GeSi₂As₃ (C2/m, no. 12) was studied in optB86b-vdW, where its unit cell volume (24 atoms) equals 549.8 Å³.
Cs2AgAlC6 (Pmm2) was studied in r²SCAN, where its volume of the conventional unit cell (Z = 1) equals 244.6 Å³.
Within PBE, Ge₅S₄Se (I4/mmm, no. 139) is found to have a unit cell volume of 425.5 Å³ and a number of formula units Z of 2.
Within PBEsol, Ru (R-3m) is found to have a cell volume V (hexagonal axes) of 120.2 Å³ and a number of atoms in the cell of 9.
Within r2SCAN+U+rVV10, VO (Cmc21) is found to have a volume of the conventional unit cell of 478.6 Å³ and a number of atoms in the cell of 48.
Within HSE06, GaPd₂Pt (Fmmm, no. 69) is found to have a conventional cell volume (Z = 8) of 474.4 Å³.
Hf2MnRh (P4/mmm) was studied in r²SCAN, where its volume of the conventional unit cell equals 64.78 Å³, its number of atoms in the cell equals 4 and its volume per atom equals 16.19 Å³.
C18H14O2Se2 (P-1) was studied in r2SCAN+D3(BJ), where its conventional cell volume equals 382.1 Å³, its number of formula units Z equals 1 and its volume per atom equals 10.61 Å³.